Computed values

- LaAlO$_3$ (lanthanum aluminum oxide) [Cmcm], lanthanum-site magnesium ($\mathrm{Mg_{La}}$), at (0.33, 0, 0) on a 8e lattice site: HSE (0/-) acceptor level above the valence band 0.89 eV, (0/-) acceptor level below the conduction band 5.19 eV
- a-ZnO-SiO$_2$-Ga$_2$O$_3$ (32.4 mol% SiO$_2$ and 8.1 mol% Ga$_2$O$_3$, balance ZnO): r²SCAN+rVV10 (remark: a learned potential made the glass) mean Born charge of Ga 2.76 e, mean Born charge of O -1.83 e, mean Born charge of Si 3.19 e, mean Born charge of Zn 2.08 e
- Rb2Cd5As4 [Cmcm]: r²SCAN+rVV10 stiffness coefficient c$_{11}$ 83.2 GPa, stiffness coefficient c$_{12}$ 25.7 GPa, stiffness coefficient c$_{13}$ 28.6 GPa, stiffness coefficient c$_{22}$ 74.0 GPa, stiffness coefficient c$_{23}$ 19.2 GPa, stiffness coefficient c$_{33}$ 88.0 GPa
- Pb$_2$PO$_4$I [P2$_1$/c]: r²SCAN VB1–VB2 splitting 0.00 eV
- LaCu$_6$Si$_2$ (lanthanum copper silicide) [P4/mmm]: r²SCAN bulk modulus B 124 GPa
- Nb$_5$Ni$_4$P$_4$ (niobium nickel phosphide) [I4/m]: r²SCAN bulk resistivity at room temperature 53.0 μΩ-cm
- CaMgSn$_2$O$_6$ (calcium magnesium tin oxide) [R3]: r²SCAN mass density 5.40 g cm⁻³, energy relative to competing phases 25 meV per atom, E$_{coh}$ per atom 5.12 eV atom⁻¹
- Pd$_2$Ni$_6$LaCaB$_2$ [P6/mmm]: r²SCAN mean Bader effective charge Q$_B$ of Ca 1.38 e, mean Bader effective charge Q$_B$ of La 1.45 e, mean Bader effective charge Q$_B$ of Ni -0.17 e, mean Bader effective charge Q$_B$ of Pd -0.59 e, mean Bader effective charge Q$_B$ of B -0.32 e
- SnCdSbP [Cc], holes: r²SCAN+SOC (remark: The undoped crystal's own electrons and holes change the coefficient by 10 μV/K or more up to 10¹⁸ per cm³ at 600 K and up to 10¹⁹ at 900 K, and the second set's often at heavier doping and lower temperature too. Those values, of which some even have their sign reversed, hang on the gap, and on giving electrons and holes the same relaxation time. r2SCAN usually makes a gap too narrow. HSE06 gives these bands a gap of 0.56 eV) peak relaxation-time-normalized power factor at 300 K with S at least 100 μV K⁻¹ in absolute value 5.5 ×10¹⁰ W/(m K² s), peak relaxation-time-normalized power factor at 600 K with S at least 100 μV K⁻¹ in absolute value 22 ×10¹⁰ W/(m K² s)
- NaSn(HPO4)F [Pnma]: r²SCAN+rVV10 and r²SCAN position of the strongest infrared absorption band 1030 cm⁻¹, infrared intensity I$_{IR}$ of the strongest IR-active phonon 1299 km/mol, summed IR intensity ΣI_IR 6473 km/mol, highest infrared-active longitudinal optical mode frequency 3444 cm⁻¹
- Na$_3$Ca$_3$AlSb$_4$ (sodium calcium aluminum antimonide) [P6$_3$mc]: r²SCAN+rVV10 and r²SCAN Frohlich constant for electrons 0.882, e⁻ polaron binding energy 21 meV, polaron effective mass m*$_p$ (electron) 0.47 m0, hole Fröhlich coupling constant 0.829, h⁺ polaron binding energy 20 meV, hole-polaron mass m$_{pol}$ 0.35 m0
- CuZnF$_4$ (copper zinc fluoride) [C2/c]: r²SCAN+U energy above the hull (EAH) 34 meV per atom, mass density 5.01 g cm⁻³
- L12 TaIr3 [Pm-3m], at 8 GPa: rev-vdW-DF2 lowest zone-center optical phonon frequency (negative if imaginary) 134.4 cm⁻¹
- Al2O3 [P2/m]: r²SCAN G 54 GPa, modulus of elasticity in tension 138 GPa [expt.: Al2O3 (corundum, R-3c): shear modulus = 163 GPa (polycrystal, 298 K), Young's modulus = 400 GPa (ceramic, sintered)]
- CsMgNpF6 [Imma]: r²SCAN+U energy above the hull (EAH) 69 meV per atom, mass density 5.51 g cm⁻³
- Ruddlesden-Popper Al$_2$Gd$_2$SrO$_7$: HSE calculated direct gap E$_g$^dir 5.24 eV
- P21/c Ca3WO6(010) on Pm-3m TlBr(110): r²SCAN+rVV10 work of separation (WoS) 0.92 J m⁻², shortest distance across the interface 2.52 Å, interface dipole barrier 0.38 eV
- Zn$_3$Sb$_2$Se$_6$ [I$\bar{4}$3m], temperature: 900, bands: hse06, carriers: electrons, doping: 19: strained cells' levels (r²SCAN, without spin-orbit coupling) electron deformation potential 0.5 eV
- a-Y$_{0.4}$O$_{0.6}$, carbon interstitial ($\mathrm{C_{i}}$), site average: HSE (remark: this method missed its lab check; a learned potential made the glass) vertical defect level above E$_v$, charge state -1 to 0 2.13 eV, vertical defect level below E$_c$, charge state -1 to 0 3.02 eV, vertical defect level above E$_v$, charge state -1 to -2 4.92 eV, vertical defect level below E$_c$, charge state -1 to -2 0.24 eV, vertical defect level above E$_v$, charge state -2 to -1 2.44 eV, vertical defect level below E$_c$, charge state -2 to -1 2.72 eV
- CaPdPt$_2$O$_6$ (calcium palladium platinum oxide) [Cmmm]: r²SCAN mean phonon frequency ⟨ω⟩ for Ca atoms 230 cm⁻¹, mean phonon frequency ⟨ω⟩ for Pd atoms 207 cm⁻¹, mean phonon frequency ⟨ω⟩ for Pt atoms 198 cm⁻¹, mean phonon frequency ⟨ω⟩ for O atoms 510 cm⁻¹
- Cs$_2$MgPbS$_4$ (cesium magnesium lead sulfide) [I$\bar{4}$2m]: HSE mass density 4.170 g cm⁻³, mean nearest-neighbour distance 2.748 Å, cell length a 8.472 Å, lattice parameter c 6.941 Å, average S-site bond length (2 nearest neighbors) 2.513 Å
- Y$_8$PtIn$_3$ intermetallic [P6$_3$mc]: r²SCAN 4d-projected electron count per Y site in the occupied bands 2.0, E$_F$-referenced center of mass of the occupied Y 4d partial DOS -1.80 eV, 5d-projected electron count per Pt site in the occupied bands 8.8, E$_F$-referenced center of mass of the occupied Pt 5d partial DOS -3.94 eV, 5s-projected electron count per In site in the occupied bands 1.2, E$_F$-referenced center of mass of the occupied In 5s partial DOS -5.97 eV
- tetragonal germanium dioxide (100) with a rhombohedral lithium tantalate (11$\bar{2}$0) overlayer: r²SCAN+rVV10 work of separation (WoS) 2.58 J m⁻², shortest distance across the interface 1.86 Å, interface dipole barrier -2.16 eV
- CrB-type YSi [Cmcm]: r²SCAN mass density 4.47 g cm⁻³, energy relative to competing phases -77 meV per atom, E$_{coh}$ per atom 5.29 eV atom⁻¹, total DOS at the Fermi energy 0.48 per eV per atom [expt.: density = 4.54 g/cm³ (BCr type)]
- GaAl$_3$As$_4$ (gallium aluminum arsenide) [P$\bar{4}$3m], holes: r²SCAN+SOC Seebeck coefficient (1e+18 cm⁻³ doping, 900 K) 674 uV/K, Seebeck coefficient (1e+19 cm⁻³ doping, 900 K) 476 uV/K, Seebeck coefficient (1e+20 cm⁻³ doping, 900 K) 285 uV/K, Seebeck coefficient (1e+21 cm⁻³ doping, 900 K) 129 uV/K
- Sc$_2$MnFe$_3$ intermetallic [P6$_3$/mmc]: r²SCAN net spin moment 0.00 μ_B/atom
- Ca$_5$RhPd$_4$ intermetallic [P4/mmm]: r²SCAN imaginary part of the interband dielectric function at 3 eV 4.8, imaginary part of the interband dielectric function at 5 eV 4.0
- Zn$_2$Gd intermetallic [Fd$\bar{3}$m], +1% uniaxial strain parallel to [110]: GGA-PBEsol atomic volume 18.6 Å^3/atom
- Ca$_6$ZrS$_8$ (calcium zirconium sulfide) [Fm$\bar{3}$m], for T = 300 K: r²SCAN third-order force as a percentage of the second-order force for classical thermal displacements 18, percent 4-phonon contribution to τ⁻¹ of heat-carrying phonons 7, percentage of lattice thermal conductivity from wave-like tunnelling 7
- Sr$_2$PdAl$_2$ intermetallic [C2/c]: r²SCAN stiffness coefficient c$_{11}$ 65.1 GPa, stiffness coefficient c$_{12}$ 26.7 GPa, stiffness coefficient c$_{13}$ 16.0 GPa, stiffness coefficient c$_{22}$ 84.0 GPa, stiffness coefficient c$_{23}$ 23.9 GPa, stiffness coefficient c$_{33}$ 103 GPa
- beta-LaB$_5$O$_9$: r²SCAN ΔE$_f$ -2.86 eV atom⁻¹
- CuAg$_2$Au$_5$ intermetallic [I4/mmm]: r²SCAN atomic volume 16.8 Å^3/atom